ZrNiGa in P63/mmc
functional: DFT-r2SCAN
density: 7.67 g/cm³
E_compound − E_competing phases: 92 meV per atom
cohesive energy: 4.99 eV/atom
density of states at the Fermi level: 0.86 per eV per atom

h-ScN in P63/mmc
functional: optB88-vdW
theoretical direct gap Eg,dir: 1.172 eV
lab value: ScN (rock-salt, Fm-3m): smallest direct gap 2.1 eV